r²SCAN predicts that tricopper silicide (space group I4/mmm) has a conventional cell volume (Z = 4) of 185.8 Å³ and a volume per atom of 11.61 Å³.
GGA-PBE gives Cd3Hg2Zn2Te7 (space group R3m) a conventional cell volume (hexagonal axes, 42 atoms) of 1448 Å³.
GGA-PBE gives Tl2S (space group R3) a conventional cell volume (hexagonal axes) of 2663 Å³, a number of atoms in the cell of 81 and a volume per atom of 32.88 Å³.
r2SCAN+rVV10 gives K2ReN3 (space group Cmcm) a conventional cell volume (24 atoms) of 479.8 Å³ and a volume per atom of 19.99 Å³.
r²SCAN predicts that YCo4Sn (space group Cmmm) has a conventional cell volume (Z = 2) of 189.6 Å³.
GGA-PBEsol gives HfZr6TaN8 (space group Fm-3m) a conventional cell volume (64 atoms) of 739.2 Å³.
MS1 gives CaPtSn2Si (space group I4mm) a conventional cell volume (10 atoms) of 224.6 Å³ and a volume per atom of 22.46 Å³.
GGA-PBEsol predicts that AsGaS2Te (space group Imm2) has a conventional cell volume of 526.8 Å³, a number of formula units Z of 4 and a volume per atom of 26.34 Å³.
GGA-PBE gives Sc3Ni3As2P (space group P-62m) a conventional cell volume of 134.7 Å³, a number of formula units Z of 1 and a volume per atom of 14.97 Å³.
r2SCAN+U gives HgBeCrF4 (space group P4/n) a conventional cell volume (Z = 2) of 236.7 Å³ and a volume per atom of 16.91 Å³.
GGA-PBE predicts that sodium lanthanum titanate (space group Imm2) has a conventional cell volume (Z = 2) of 235.8 Å³.
GGA-PBEsol gives NbCu5 (space group F-43m) a conventional cell volume of 299.3 Å³ and a number of formula units Z of 4.
r²SCAN predicts that Fe5Co3 (space group Im-3m) has a conventional cell volume of 182.4 Å³ and a number of atoms in the cell of 16.
GGA-PBEsol gives TlCrF6 (space group R-3) a conventional cell volume (hexagonal axes) of 322.2 Å³ and a number of formula units Z of 3.
GGA-PBE gives LaTiO2S (space group P4/mmm) a conventional cell volume (Z = 1) of 76.82 Å³.
SOGGA predicts that cesium hexafluoroosmate(V) (space group R-3m) has a conventional cell volume (hexagonal axes) of 444.9 Å³ and a number of formula units Z of 3.